Simulation summary

r²SCAN predicts that K<sub>2</sub>InNpO<sub>6</sub> [Fm-3m] has a principal EFG component V<sub>zz</sub> at the K site of 0.00 ×10²¹ V/m², a principal EFG component V<sub>zz</sub> at the In site of 0.00 ×10²¹ V/m², a principal EFG component V<sub>zz</sub> at the Np site of 0.00 ×10²¹ V/m², a principal EFG component V<sub>zz</sub> at the O site of 6.47 ×10²¹ V/m², an asymmetry parameter η of the O EFG tensor of 0.00 and a size of the O NMR quadrupolar coupling C<sub>Q</sub> of 4.01 MHz.

r²SCAN gives BaCuBS3 [C2/m] a principal EFG component V<sub>zz</sub> at the Ba site of 4.20 ×10²¹ V/m², an asymmetry parameter η of the Ba EFG tensor of 0.60, a size of the Ba NMR quadrupolar coupling C<sub>Q</sub> of 24.0 MHz, a highest zero-field quadrupole resonance frequency of the Ba nuclei of 12.7 MHz, a principal EFG component V<sub>zz</sub> at the Cu site of -10.0 ×10²¹ V/m² and an asymmetry parameter η of the Cu EFG tensor of 0.28.

r²SCAN gives La<sub>2</sub>SiBC [P2<sub>1</sub>/m] a principal EFG component V<sub>zz</sub> at the Si site of 2.97 ×10²¹ V/m², an asymmetry parameter η of the Si EFG tensor of 0.75, a principal EFG component V<sub>zz</sub> at the B site of -1.58 ×10²¹ V/m², an asymmetry parameter η of the B EFG tensor of 0.22, a size of the B NMR quadrupolar coupling C<sub>Q</sub> of 1.55 MHz and a highest zero-field quadrupole resonance frequency of the B nuclei of 0.782 MHz.

r2SCAN+rVV10 predicts that CsLiOsCl<sub>6</sub> [P312] has a principal EFG component V<sub>zz</sub> at the Cs site of -8.09 ×10²¹ V/m², an asymmetry parameter η of the Cs EFG tensor of 0.00, a size of the Cs NMR quadrupolar coupling C<sub>Q</sub> of 0.671 MHz, a highest zero-field quadrupole resonance frequency of the Cs nuclei of 0.144 MHz and an asymmetry parameter η of the Li EFG tensor of 0.00.

r²SCAN gives NiSi<sub>64</sub> [R-3m] a principal EFG component V<sub>zz</sub> at the Ni site of 3.20 ×10²¹ V/m², an asymmetry parameter η of the Ni EFG tensor of 0.00, a size of the Ni NMR quadrupolar coupling C<sub>Q</sub> of 12.5 MHz and a highest zero-field quadrupole resonance frequency of the Ni nuclei of 6.27 MHz.

r²SCAN predicts that La<sub>2</sub>Pd<sub>2</sub>O<sub>5</sub> [P4<sub>2</sub>/m] has a principal EFG component V<sub>zz</sub> at the La site of -6.98 ×10²¹ V/m², an asymmetry parameter η of the La EFG tensor of 0.81, a size of the La NMR quadrupolar coupling C<sub>Q</sub> of 34.8 MHz and a highest zero-field quadrupole resonance frequency of the La nuclei of 6.93 MHz.

r²SCAN gives Ca<sub>3</sub>NiSn<sub>3</sub> [C2/m] a principal EFG component V<sub>zz</sub> at the Ni site of 2.24 ×10²¹ V/m², an asymmetry parameter η of the Ni EFG tensor of 0.01, a size of the Ni NMR quadrupolar coupling C<sub>Q</sub> of 8.78 MHz and a highest zero-field quadrupole resonance frequency of the Ni nuclei of 4.39 MHz.

r2SCAN+rVV10 gives CsNa<sub>2</sub>VSe<sub>4</sub> [I-42m] a principal EFG component V<sub>zz</sub> at the Se site of 4.93 ×10²¹ V/m² and an asymmetry parameter η of the Se EFG tensor of 0.01.

r²SCAN predicts that Ti<sub>3</sub>SnB [Pm-3m] has a principal EFG component V<sub>zz</sub> at the Ti site of -12.6 ×10²¹ V/m², an asymmetry parameter η of the Ti EFG tensor of 0.00, a size of the Ti NMR quadrupolar coupling C<sub>Q</sub> of 75.1 MHz, a highest zero-field quadrupole resonance frequency of the Ti nuclei of 16.1 MHz, a principal EFG component V<sub>zz</sub> at the Sn site of 0.00 ×10²¹ V/m² and a principal EFG component V<sub>zz</sub> at the B site of 0.00 ×10²¹ V/m².

r²SCAN predicts that AgTiS<sub>2</sub> [P6<sub>3</sub>/mmc] has a principal EFG component V<sub>zz</sub> at the S site of 5.04 ×10²¹ V/m², an asymmetry parameter η of the S EFG tensor of 0.00, a size of the S NMR quadrupolar coupling C<sub>Q</sub> of 8.46 MHz and a highest zero-field quadrupole resonance frequency of the S nuclei of 4.23 MHz.

r²SCAN predicts that Mg<sub>3</sub>Rh<sub>2</sub>PdIn<sub>3</sub> [P-62m] has a principal EFG component V<sub>zz</sub> at the Pd site of 2.16 ×10²¹ V/m², an asymmetry parameter η of the Pd EFG tensor of 0.00, a size of the Pd NMR quadrupolar coupling C<sub>Q</sub> of 34.4 MHz, a highest zero-field quadrupole resonance frequency of the Pd nuclei of 10.3 MHz, a principal EFG component V<sub>zz</sub> at the In site of -6.89 ×10²¹ V/m² and an asymmetry parameter η of the In EFG tensor of 0.65.

r²SCAN gives AgIn<sub>4</sub>Bi [C2/m] a principal EFG component V<sub>zz</sub> at the Ag site of 5.59 ×10²¹ V/m², an asymmetry parameter η of the Ag EFG tensor of 0.23, a principal EFG component V<sub>zz</sub> at the Bi site of 12.8 ×10²¹ V/m², an asymmetry parameter η of the Bi EFG tensor of 0.93, a size of the Bi NMR quadrupolar coupling C<sub>Q</sub> of 130 MHz and a highest zero-field quadrupole resonance frequency of the Bi nuclei of 20.1 MHz.